DFT results

## pyrochlore Lu2V2O7 in Fd-3m
harmonic phonons (r2SCAN+U, with PBEsol+U's Born charges) results
r2SCAN+U top-to-bottom frequency ratio of the first phonon gap (1 if gapless): 1.09
vibrational zero-point energy at the r2SCAN+U level: 61.8 meV/atom
vibrational contribution to the entropy at T = 298 K from r2SCAN with a Hubbard U correction: 245 J/(mol K)
harmonic isochoric heat capacity at 298 K from r2SCAN with a Hubbard U correction: 216 J/(mol K)

## monoclinic W2MnYO8 in #3
harmonic phonons (r2SCAN+U, with PBEsol+U's Born charges) results
r2SCAN+U top-to-bottom frequency ratio of the first phonon gap (1 if gapless): 1.03
vibrational zero-point energy at the r2SCAN+U level: 68.0 meV/atom
vibrational contribution to the entropy at T = 298 K from r2SCAN with a Hubbard U correction: 234 J/(mol K)
harmonic isochoric heat capacity at 298 K from r2SCAN with a Hubbard U correction: 227 J/(mol K)

## SrNi2F6 in P-31m
harmonic phonons (r2SCAN+U, with PBEsol+U's Born charges) results
r2SCAN+U top-to-bottom frequency ratio of the first phonon gap (1 if gapless): 1.04
vibrational zero-point energy at the r2SCAN+U level: 48.4 meV/atom
vibrational contribution to the entropy at T = 298 K from r2SCAN with a Hubbard U correction: 225.9 J/(mol K)
harmonic isochoric heat capacity at 298 K from r2SCAN with a Hubbard U correction: 193.5 J/(mol K)

## rhombohedral NiPbO3 in #161
harmonic phonons (r2SCAN+U, with PBEsol+U's Born charges) results
r2SCAN+U top-to-bottom frequency ratio of the first phonon gap (1 if gapless): 1.13
vibrational zero-point energy at the r2SCAN+U level: 59.2 meV/atom
vibrational contribution to the entropy at T = 298 K from r2SCAN with a Hubbard U correction: 104.5 J/(mol K)
harmonic isochoric heat capacity at 298 K from r2SCAN with a Hubbard U correction: 100.5 J/(mol K)

## orthorhombic Mn7Ba3O10 in #47, element: O
harmonic phonons (r2SCAN+U, with PBEsol+U's Born charges) results
r2SCAN+U top-to-bottom frequency ratio of the first phonon gap (1 if gapless): 1
vibrational zero-point energy at the r2SCAN+U level: 46.3 meV/atom
vibrational contribution to the entropy at T = 298 K from r2SCAN with a Hubbard U correction: 516 J/(mol K)
harmonic isochoric heat capacity at 298 K from r2SCAN with a Hubbard U correction: 434 J/(mol K)
oxygen phonon band centre calculated with r2SCAN+U: 333 cm^-1
O mean force constant ⟨F⟩ from r2SCAN+U: 117 N/m

## tetragonal NiLiAsO4 in #91
harmonic phonons (r2SCAN+U, with PBEsol+U's Born charges) results
r2SCAN+U top-to-bottom frequency ratio of the first phonon gap (1 if gapless): 1.32
vibrational zero-point energy at the r2SCAN+U level: 75.6 meV/atom
vibrational contribution to the entropy at T = 298 K from r2SCAN with a Hubbard U correction: 110.6 J/(mol K)
harmonic isochoric heat capacity at 298 K from r2SCAN with a Hubbard U correction: 126.0 J/(mol K)

## LiCuO2 in I41/amd
r2SCAN+U+rVV10, harmonic results
r2SCAN+U top-to-bottom frequency ratio of the first phonon gap (1 if gapless): 1
vibrational zero-point energy at the r2SCAN+U level: 68.9 meV/atom
vibrational contribution to the entropy at T = 298 K from r2SCAN with a Hubbard U correction: 62.4 J/(mol K)
r2SCAN+U+vdW harmonic vibrational specific heat per unit volume at T = 298 K: 3.82 MJ/(m³·K)

## triclinic MgCu8Y3O16 in #1, element: Mg
r2SCAN+U, harmonic results
r2SCAN+U top-to-bottom frequency ratio of the first phonon gap (1 if gapless): 1
vibrational zero-point energy at the r2SCAN+U level: 66.5 meV/atom
vibrational contribution to the entropy at T = 298 K from r2SCAN with a Hubbard U correction: 512 J/(mol K)
average vibrational frequency of Mg atoms (r2SCAN+U): 202 cm^-1
Mg mean force constant ⟨F⟩ from r2SCAN+U: 64 N/m
1D u_rms(Mg) at 0 K (r2SCAN+U): 0.0615 Å